Simulation summary

Within GGA-PBEsol, AlScGa6N8 (space group C2/m) (remark: doubtful) is found to have a harmonic average of the effective mass of holes over crystal directions of 0.451 m0. rock-salt CaTe (space group Fm-3m) was studied in GGA-PBEsol, where its harmonic average of the effective mass of holes over crystal directions equals 0.303 m0, its GH equals 25.62 GPa, its Hill Young's modulus EH equals 63.52 GPa, its elastic tensor component C11 equals 94.56 GPa and its elastic tensor component C12 equals 13.74 GPa. NaNbO₃ (sodium niobate) (space group R3c) was studied in GGA-PBE (remark: doubtful), where its harmonic average of the effective mass of holes over crystal directions equals 2.882 m0. HfSiC₂ (space group R3m) was studied in GGA-PBEsol (remark: doubtful), where its harmonic average of the effective mass of holes over crystal directions equals 1.232 m0. BaMg2Sb2 (space group P-3m1) (at 3 GPa) was studied in LAK, where its harmonic average of the effective mass of holes over crystal directions equals 0.280 m0. Within SCAN, fluorite-type barium chloride (at a pressure of 6 GPa) is found to have a harmonic average of the effective mass of holes over crystal directions of 1.061 m0. Al₃InSb₂As₂ (space group P-4m2) was studied in GGA-PBEsol, where its harmonic average of the effective mass of holes over crystal directions equals 0.145 m0, its GH equals 30.32 GPa, its Hill Young's modulus EH equals 77.51 GPa, its elastic tensor component C11 equals 105.3 GPa and its elastic tensor component C12 equals 25.66 GPa. Al₃B₄N₇ (space group Cm) (at a pressure of 2 GPa) was studied in rVV10, where its harmonic average of the effective mass of holes over crystal directions equals 1.275 m0. Within r2SCAN meta-GGA, ordered Sn₁.₅Si₁.₅N₄ (space group Pm) (biaxially strained by +2.4% in the (010) plane) (remark: doubtful) is found to have a harmonic average of the effective mass of holes over crystal directions of 1.850 m0. GaScY₂N₄ (space group R-3m) was studied in GGA-PBEsol, where its harmonic average of the effective mass of holes over crystal directions equals 0.563 m0, its GH equals 85.94 GPa, its Hill Young's modulus EH equals 223.5 GPa, its elastic tensor component C11 equals 332.8 GPa and its elastic tensor component C12 equals 132.3 GPa. Within r2SCAN meta-GGA, rhombohedral Al4C3 (space group R-3m) (at 5 GPa) is found to have a harmonic average of the effective mass of holes over crystal directions of 0.764 m0. Within SCAN, CsRbTeI6 (space group F-43m) (remark: doubtful) is found to have a harmonic average of the effective mass of holes over crystal directions of 0.781 m0.